Computed values

| Formula | Symmetry | Case | experimental value | Functional | Remark | Result |
|---|---|---|---|---|---|---|
| tetragonal magnesium bromide (MgBr₂) | I4̄2d, no. 122 | - | MgBr2 (P-3m1): band gap 8.2 eV | DFT-HSE06 | - | calculated band gap 5.5 eV |
| trigonal HgCd₅SeTe₅ | P3m1, no. 156 | neutral cadmium vacancy (V_Cd) (site 4 of 5), 36-atom cell | - | DFT-HSE06 | doubtful | net spin moment of the cell 0.500 μB; largest spin moment on one atom 0.081 μB |